| Crystal | Space group | System | Method | Remark | Result |
|---|---|---|---|---|---|
| monoclinic Cu2HgSeSnTe3 | Cm | - | DFT (r2SCAN) | - | lowest ω_opt(Γ) (< 0 if imaginary) 34.27 cm-1 |
| triclinic Ca2O10Si2SnTi | P-1 | electrons | HSE06 + spin-orbit coupling | - | S at carrier concentration 1e+18 cm⁻³ and T = 600 K -778 μV K⁻¹; S at carrier concentration 1e+19 cm⁻³ and T = 600 K -579 μV K⁻¹; S at carrier concentration 1e+20 cm⁻³ and T = 600 K -380 μV K⁻¹; S at carrier concentration 1e+21 cm⁻³ and T = 600 K -175 μV K⁻¹ |
| triclinic samarium gold oxide (Sm3AuO6) | P-1 | - | hybrid DFT (HSE06) | without LO-TO splitting | highest phonon wavenumber at q = 0 (without LO–TO splitting) 657 cm-1 |
| tetragonal magnesium cadmium zinc oxide (Mg6CdZnO8) | P4/mmm | electrons | HSE06 + spin-orbit coupling | - | maximum PF/τ at 300 K 2.3 ×10¹⁰ W/(m K² s); maximum PF/τ at 600 K 6.3 ×10¹⁰ W/(m K² s); maximum PF/τ at 900 K 11 ×10¹⁰ W/(m K² s) |
| Pm-3m RbMnF3(100) on Fm-3m GeTe(100) | - | - | r2SCAN+rVV10 with HSE06 band edges | - | valence band offset Ev(RbMnF3) − Ev(GeTe) -1.49 eV; conduction band offset Ec(RbMnF3) − Ec(GeTe) 3.72 eV |
| Cs3In2As3 | C2/m | - | r2SCAN+rVV10 | - | density 4.75 g/cc; decomposition energy ΔEd (compound minus competing phases) 26 meV atom⁻¹; E_coh 2.70 eV per atom |
| monoclinic strontium lanthanum cobalt oxide (Sr3LaCo2O8) | Cm | - | r2SCAN+U | - | conduction-band effective mass along c 2.0 m_e; electron effective mass along b 5.9 m_e |
| rutile SnO2 | P42/mnm | Na on Sn's site, in the growth that favours it most | r2SCAN with HSE06 band edges | further charges may be stable | defect formation energy of the 0 charge state for EF at the valence band edge 7.01 eV; defect formation energy of the -1 charge state for EF at the valence band edge 8.00 eV; defect formation energy of the -2 charge state for EF at the valence band edge 9.41 eV; defect formation energy of the -3 charge state for EF at the valence band edge 11.51 eV |
| orthorhombic intermetallic Co2RuPb3 | Pmma | - | DFT (r2SCAN) | - | formation enthalpy 0.3 eV per atom |
| monoclinic potassium praseodymium bismuth sulfide (K2PrBiS4) | P2/m | - | r2SCAN+rVV10 shifted to the HSE06 gap | - | static index of refraction (electronic only) 2.45; high-frequency dielectric constant 5.98; RI at 589 nm 2.63; long-wavelength birefringence 0.200; 589 nm birefringence 0.278; Abbe's number 9.7 |
| monoclinic francium mercury fluoride (FrHg3F7) | C2/m | - | hybrid DFT (HSE06) | - | computed direct band gap 3.11 eV; computed fundamental gap including spin–orbit effects 2.81 eV; computed direct band gap with SOC 3.01 eV |
| tetragonal rubidium gallium telluride (RbGaTe2) | I4/mcm | - | hybrid DFT (HSE06) | - | atomic volume 35 Å3/atom |